Computed values

orthorhombic Cs2Na3(CN2)2(N3) (space group Fmmm) was studied in r2SCAN meta-GGA, where its calculated smallest valence-to-conduction band separation at the same k-point equals 3.29 eV.

TlGaSeTe (space group P-6m2) was studied in PBE+D3(BJ) (remark: doubtful), where its elastic stiffness c44 equals 7.76 GPa and its polycrystalline Poisson's ratio ν (Hill average) equals 0.282.

cubic TbOH (space group F-43m) was studied in DFT (PBE), where its density equals 7.68 g cm⁻³ and its decomposition energy (negative if stable) equals -26 meV per atom.

hexagonal LiBC (lithium borocarbide) (space group P6_3/mmc) was studied in r2SCAN meta-GGA, where its ΔEf equals -0.45 eV atom⁻¹.

Within r2SCAN meta-GGA, rhombohedral CaSiF6 (calcium fluorosilicate) (space group R-3m) is found to have a V/N of 10.7 Å³ per atom.

Within VASP (PBEsol), WSe2 grown at 700 °C with anion share 0.8, incorporating 40% WS2 and 10^19.5 niobium atoms per cm³ is found to have a log10 of the hole concentration in cm⁻³ of 19.17 and a supersaturation (μ − μ_sat) of -0.631 eV.

tetragonal KLaTc2O6 (space group P4/mmm) was studied in r²SCAN+rVV10, where its V/N equals 12.3 Å³ per atom.

Within HSEsol, hexagonal KCaP (space group P-6m2) is found to have a net magnetic moment μ of 0.00 μB per atom.

cubic ordered HgTe0.25Se0.75 (space group P-43m) was studied in DFT (PBEsol), where its ΔEf equals -0.18 eV atom⁻¹.

Within PET-MAD-S 1.6 (machine-learned potential), K3P (space group Fm-3m) is found to have a V/N of 30.6 Å³ per atom.

trigonal Sc2AlGaN4 (space group P3m1) ((1,1) superlattice) was studied in DFT (PBEsol), where its elastic stiffness c44 equals 61.25 GPa.

cubic CuNi2Si (space group Fm-3m) was studied in WC, where its calculated Eg equals 0.00 eV.

Within DFT-LDA, orthorhombic ordered W0.5Mo0.5Si2 (space group Cmmm) is found to have a calculated Eg of 0.00 eV.

monoclinic PdP2 (palladium diphosphide) (space group C2/c) was studied in r2SCAN meta-GGA (remark: without LO-TO splitting), where its highest-frequency Γ mode without LO–TO splitting equals 462 cm-1.

Within MACE-MPA-0+D3(BJ) (machine-learned potential), an isolated sheet of rhombohedral Bi2SSe2 (space group R-3m) (2-layer slab) is found to have a cleavage energy Ecl of 0.37 J/m².

Within r2SCAN meta-GGA, fcc calcium (pressure: 0.5 GPa) is found to have a mean density of states in a window of roughly ±0.2 eV centred on EF of 1.156 states/eV per atom, a Fermi-surface average of vF of 4.364 10⁵ m/s, a direction-averaged Drude plasma frequency of 4.594 eV and a ⟨ρλ⟩ (orientational average) of 12.58 10⁻¹⁶ Ω m².

Ra5Ba (space group Cmmm) (wavelength: 633, thickness: 10) was studied in r²SCAN, from the optical spectrum, where its intraband plasma frequency equals 2.68 eV.

Within DFT (PBEsol), tetragonal ordered InSb0.5As0.5 (space group P-4m2) is found to have a V/N of 31.4 Å³ per atom.

monoclinic Hg2WO4 (mercurous tungstate) (space group C2/c) was studied in r2SCAN meta-GGA, where its V/N equals 16.4 Å³ per atom.

Within r²SCAN+rVV10, orthorhombic KMnCl3 (potassium manganese chloride) (space group Imma) is found to have a max. AM spin splitting of 0.04 eV, an avg. altermagnetic splitting ΔE_avg of 0.005 eV and an energy gain of the most stable altermagnetic configuration over the lowest non-altermagnetic one of 17.9 meV per magnetic atom.

cubic ordered InSb0.25As0.75 (space group P-43m) was studied in PET-OMAD-S (machine-learned potential), where its arithmetic mean of the Voigt and Reuss shear moduli equals 24.66 GPa, its E_VRH equals 63.81 GPa, its highest Gamma-point phonon wavenumber of the calculated cell equals 203.7 cm-1, its alloy formation enthalpy from the F-43m parent compounds InAs and InSb equals 14.29 meV per atom, its polycrystalline Poisson's ratio ν (Hill average) equals 0.294 and its Vickers hardness predicted by an empirical model equals 3.724 GPa.

tetragonal ordered GeS0.25Se0.75 (space group P4/mmm) was studied in vdW-DF, where its mh* (harmonic average over directions) equals 0.085 m_0.

Within r2SCAN meta-GGA, Sc3RhSi3 (space group C2/m) is found to have a V/N of 17.4 Å³ per atom.

Within r²SCAN+rVV10, trigonal CaBe2As2 (space group P-3m1) is found to have a V/N of 17.5 Å³ per atom.